According to r2SCAN meta-GGA, Al₄Pt₄Th₃ in Immm has a plasma frequency ωp of 3.49 eV, an rms band velocity at the Fermi level of 3.99 ×10⁵ m/s, a product of electrical resistivity ρ and carrier mean free path λ of 17.2 ×10⁻¹⁶ Ω m², a minimum plasma frequency of 3.04 eV, an ωp,max of 4.17 eV and an electrical resistivity times electron mean free path (ρ·λ) for transport along the best axis of 12.5 ×10⁻¹⁶ Ω m².

According to r2SCAN meta-GGA, MoNb₂Zr in Immm has a plasma frequency ωp of 5.80 eV, an rms band velocity at the Fermi level of 4.75 ×10⁵ m/s, a product of electrical resistivity ρ and carrier mean free path λ of 7.47 ×10⁻¹⁶ Ω m², a minimum plasma frequency of 5.17 eV, an ωp,max of 6.72 eV and an electrical resistivity times electron mean free path (ρ·λ) for transport along the best axis of 5.29 ×10⁻¹⁶ Ω m².

At the r2SCAN meta-GGA level, SrPdSn in C2/m shows a plasma frequency ωp of 3.63 eV, an rms band velocity at the Fermi level of 5.28 ×10⁵ m/s, a product of electrical resistivity ρ and carrier mean free path λ of 21.8 ×10⁻¹⁶ Ω m², a minimum plasma frequency of 2.42 eV, an ωp,max of 4.41 eV and an electrical resistivity times electron mean free path (ρ·λ) for transport along the best axis of 14.8 ×10⁻¹⁶ Ω m².

According to r2SCAN meta-GGA, Ni8N in Fm-3m has a plasma frequency ωp of 2.90 eV, an rms band velocity at the Fermi level of 1.62 ×10⁵ m/s, a product of electrical resistivity ρ and carrier mean free path λ of 10.9 ×10⁻¹⁶ Ω m² and a current spin polarisation P of -27 %.

According to r2SCAN meta-GGA, RuTi₂Zn in P4/mmm has a plasma frequency ωp of 3.33 eV, an rms band velocity at the Fermi level of 4.43 ×10⁵ m/s, a product of electrical resistivity ρ and carrier mean free path λ of 21.7 ×10⁻¹⁶ Ω m², a minimum plasma frequency of 3.07 eV, an ωp,max of 3.81 eV and an electrical resistivity times electron mean free path (ρ·λ) for transport along the best axis of 19.2 ×10⁻¹⁶ Ω m².

At the r²SCAN+rVV10 level, Bi₄Ca₁₂N₃Se in Im3̄m shows a plasma frequency ωp of 2.15 eV, an rms band velocity at the Fermi level of 5.26 ×10⁵ m/s and a product of electrical resistivity ρ and carrier mean free path λ of 56.8 ×10⁻¹⁶ Ω m².

At the r2SCAN meta-GGA level, Ga₄Nb₂Ti in I4/mmm shows a plasma frequency ωp of 2.20 eV, an rms band velocity at the Fermi level of 3.85 ×10⁵ m/s, a product of electrical resistivity ρ and carrier mean free path λ of 41.7 ×10⁻¹⁶ Ω m², a minimum plasma frequency of 2.15 eV, an ωp,max of 2.30 eV and an electrical resistivity times electron mean free path (ρ·λ) for transport along the best axis of 38.0 ×10⁻¹⁶ Ω m².

At the r2SCAN meta-GGA level, Pd2CuSi4 in R-3m shows a plasma frequency ωp of 6.30 eV, an rms band velocity at the Fermi level of 8.59 ×10⁵ m/s, a product of electrical resistivity ρ and carrier mean free path λ of 11.6 ×10⁻¹⁶ Ω m², a minimum plasma frequency of 5.45 eV, an ωp,max of 6.69 eV and an electrical resistivity times electron mean free path (ρ·λ) for transport along the best axis of 10.5 ×10⁻¹⁶ Ω m².